First-principles data

We ran r2SCAN+rVV10 with HSE06 band edges on lithium substituting for strontium in Sr2AlGeP [P21/m] (site 2e at 0.18 0.25 0.4, in the growth that favours it most) and found that its ΔEf(q = +1) with the Fermi energy at the VBM is 2.36 eV, its ΔEf(q = 0) with the Fermi energy at the VBM is 1.96 eV and its ΔEf(q = -1) with the Fermi energy at the VBM is 1.97 eV. We ran PBEsol on BaAl2Ga2O7 [P63/m] (at 1.5 GPa) and found that its calculated minimum direct energy gap is 4.099 eV.